Within harmonic phonons (r2SCAN+U, with PBEsol+U's Born charges), Li₂CrO₃ (Fddd, no. 70) is found to have a r2SCAN+U vibrational entropy S_vib at 298 K of 85.2 J/(mol K), a r2SCAN+U harmonic constant-volume heat capacity at 298 K of 108.6 J/(mol K), a lowest phonon frequency at cell-doubling wave vectors (r2SCAN+U, negative if imaginary) of 70 cm-1, a ratio of upper to lower edge of the lowest phonon band gap (r2SCAN+U, 1 if no gap) of 1, a max. phonon frequency at q = 0 (r2SCAN+U, without NAC) of 728 cm-1 and a largest imaginary phonon frequency (r2SCAN+U, reported as negative, 0 if none) of 0 cm-1.